DFT results

According to r2SCAN, Ca2Fe2Si2N (C2/m, no. 12) has a volume per atom of 16 Å³ per atom.

At the HSE06 + spin-orbit coupling level, free carriers (electrons) in D024 HfPt3 (P63/mmc, no. 194) shows a 300 K Seebeck coefficient when doped to 1e+18 carriers per cubic centimeter of -1 uV/K, a 300 K Seebeck coefficient when doped to 1e+19 carriers per cubic centimeter of -2 uV/K, a 300 K Seebeck coefficient when doped to 1e+20 carriers per cubic centimeter of -3 uV/K and a 300 K Seebeck coefficient when doped to 1e+21 carriers per cubic centimeter of -9 uV/K.

According to r2SCAN+U, Fe4O3F5 (Cmcm, no. 63) has a net magnetization of 0.1 μ_B/atom.

According to r2SCAN+rVV10 shifted to the HSE06 gap, BaBe2Cl6 (C2/c, no. 15) has a refractive index n (λ → ∞) of 1.69, an ε_∞ of 2.85, an index of refraction n for 589 nm light of 1.71, a static electronic birefringence of 0.023, a 589 nm birefringence of 0.025 and a V-number of 50.

At the r2SCAN level, TaNbB2 (Amm2) (remark: metallic, and in good metals electrons carry most of the heat) shows a κ_el at 300 K from the Wiedemann–Franz relation of 76 W/(m·K), a Pugh ratio (K/G) of 1.31, a compressional wave velocity of 7.31 km s⁻¹, a sound velocity v_T (shear mode) of 4.50 km s⁻¹, a v_m of 4.97 km s⁻¹, a characteristic Debye temperature Θ of 659 K and a minimal lattice thermal conductivity (k_min) of 1.8 W/(m·K).

At the r2SCAN level, Nb2InB (P63/mmc) (remark: metallic, and in good metals electrons carry most of the heat) shows a Pugh ratio (K/G) of 1.65, a compressional wave velocity of 5.94 km s⁻¹, a sound velocity v_T (shear mode) of 3.44 km s⁻¹, a v_m of 3.82 km s⁻¹, a characteristic Debye temperature Θ of 446 K and a minimal lattice thermal conductivity (k_min) of 1.1 W/(m·K).

According to r2SCAN, MgTiZn6 (P4/mmm, no. 123) has a heat of formation of -0.1 eV/atom.

At the r2SCAN level, YIn(BO3)2 (R-3, no. 148) (for T = 600 K) shows a phonon frequency below which 50% of the heat is carried for a grain size of 100 nm of 96 1/cm and a phonon frequency below which 90% of the heat is carried for a grain size of 100 nm of 207 1/cm.

At the r2SCAN and r2SCAN+rVV10 level, SrAs (P-62m) shows a highest infrared-active longitudinal optical mode frequency of 200 1/cm.

At the GAM level, Br substituting for S (site 1 of 3) in Ag3AsS4 (Pmn21) (1 in 16) shows a total magnetization of the cell of 1 μ_B and a maximum local spin moment of 0.159 μ_B.

At the HSE06 level, Zn3GaB6PO12 (R3m) shows a calculated E_gap of 5.7 eV.

At the SOGGA level, silver incorporated on the gold sublattice (next to 2 Au and 10 Cu) in Au3Cu13 (Amm2, no. 38) (1 of 6 replaced) shows a substitutional energy of 0.4 eV.